Calculations on KScV3O5 (R3m) with r2SCAN+U yield a cell volume V (hexagonal axes) of 343.2 Å³ and a number of atoms in the cell of 30.
With MACE-MPA-0+D3(BJ) (machine-learned potential), we obtain for NaNb3O8 (C2/c) a cell volume V of 602.1 Å³, a number of atoms in the cell of 48 and a volume per atom of 12.54 Å³.
Calculations on HfSnSe2Te2 (P-3m1) with optB88-vdW yield a cell volume V of 177.7 Å³ and a number of atoms in the cell of 6.
With PET-OMat-S (machine-learned potential), we obtain for ZrTiPd (Cmcm) a cell volume V of 219.1 Å³ and a number of formula units Z of 4.
With r2SCAN+rVV10, we obtain for AgBi8Cu7O8S8 (P-4m2) a cell volume V (Z = 1) of 513.6 Å³.
With SevenNet-0 (machine-learned potential), we obtain for CsRbTlInO4 (P2/m) a cell volume V of 140.8 Å³, a number of atoms in the cell of 8 and a volume per atom of 17.60 Å³.
With SevenNet-l3i5 (machine-learned potential), we obtain for Mg2AlVO6 (R3) a cell volume V (hexagonal axes) of 301.0 Å³, a number of formula units Z of 3 and a volume per atom of 10.03 Å³.
Calculations on Sc2SbI2 (R-3m) with r2SCAN+rVV10 yield a cell volume V (hexagonal axes) of 454.2 Å³, a number of atoms in the cell of 15 and a volume per atom of 30.28 Å³.
With DFT-HSE06, we obtain for LuScV2O8 (I-4m2) a cell volume V (Z = 2) of 293.8 Å³.
With PET-OMat-S+D3(BJ) (machine-learned potential), we obtain for Ca2Ti3O8 (C2/m) a cell volume V (Z = 2) of 320.5 Å³.
With PET-MAD-S 1.6 (machine-learned potential), we obtain for KTi2CP (P4mm) a cell volume V (5 atoms) of 110.2 Å³ and a volume per atom of 22.05 Å³.
With DFT-HSE06, we obtain for TaMo3 (P4/nmm) a cell volume V (8 atoms) of 127.8 Å³ and a volume per atom of 15.97 Å³.
With rev-vdW-DF2, we obtain for ScAlCl6 (R3) a cell volume V (hexagonal axes) of 569.7 Å³ and a number of atoms in the cell of 24.
Calculations on V4Co4Sn3Si (P-43m) with DFT-PBE yield a cell volume V of 186.3 Å³ and a number of formula units Z of 1.
Calculations on InGa2 (I4/mmm) with DFT-PBEsol yield a cell volume V of 122.1 Å³ and a number of atoms in the cell of 6.
With DFT-PBEsol, we obtain for orthorhombic CrB a cell volume V of 65.11 Å³ and a number of atoms in the cell of 8.
Calculations on Mn2Al5 (P6_3/mmc) with DFT-r2SCAN yield a cell volume V (28 atoms) of 409.1 Å³.
Calculations on β-Nb2N (P-31m) with DFT-r2SCAN yield a cell volume V (Z = 3) of 121.2 Å³.
Calculations on SrPt2Al2 (I4/mmm) with DFT-r2SCAN yield a cell volume V of 198.2 Å³ and a number of formula units Z of 2.
With DFT-r2SCAN, we obtain for Ba2NiTcO6 (P63mc) a cell volume V of 269.0 Å³ and a number of atoms in the cell of 20.
Calculations on ErCoC (P4_2/mmc) with DFT-PBEsol yield a cell volume V of 85.52 Å³, a number of formula units Z of 2 and a volume per atom of 14.25 Å³.
Calculations on CO2 (P6_222) with DFT-r2SCAN yield a cell volume V (9 atoms) of 72.25 Å³ and a volume per atom of 8.028 Å³.
Calculations on Ag5Te4 (Pmm2) with DFT-r2SCAN yield a cell volume V of 238.0 Å³, a number of atoms in the cell of 9 and a volume per atom of 26.44 Å³.
Calculations on MnP-type PtSi with DFT-r2SCAN yield a cell volume V of 120.8 Å³ and a number of atoms in the cell of 8.